formula	space group	method	formation energy from the elements [eV/atom]	measured
rhombohedral ordered RbMg0.5Cd0.5Cl3	R-3m	r²SCAN+rVV10	-2.05	-
cubic Nb3W5	Im-3m	PET-OMat-S (machine-learned potential)	-0.03	-
FeCoSi	F-43m	DFT-r2SCAN	-0.14	-
rhombohedral Pt3Te4Se2	R3	HSE06+D3(BJ)	-0.48	-
orthorhombic Bi12FeO20	I222	r²SCAN+U	-1.37	-
SrCo2As2	I4/mmm	DFT-r2SCAN	-0.63	-
half-Heusler YNiSb	-	DFT-r2SCAN	-0.99	-
monoclinic ordered BaCaSi0.5Ge0.5S4	Pm	MACE-MPA-0 (machine-learned potential)	-1.50	-
tetragonal Pb4HgS3Se2	I4mm	rev-vdW-DF2	-0.50	-
monoclinic BiNF3	C2/c	DFT-r2SCAN	-1.99	-
monoclinic AcPaMoO6	Pc	DFT-r2SCAN	-3.10	-
L10 FePd	-	DFT-r2SCAN	-0.12	-
tetragonal Cs2SiCl5I	I4mm	PBEsol+D3	-1.68	-
monoclinic Li(H2SeO3)(HSeO3)	Pc	DFT-r2SCAN	-1.10	formation enthalpy -1371.7 kJ/mol (single crystal, 298.15 K, solution calorimetry)
gamma-CuBr	F-43m	DFT-HSE06	-0.51	formation enthalpy -104.6 kJ/mol, or -0.5421 eV/atom (sphalerite)
rhombohedral ordered Na0.4Li0.6FeO2	R-3m	r²SCAN+U+rVV10	-1.87	-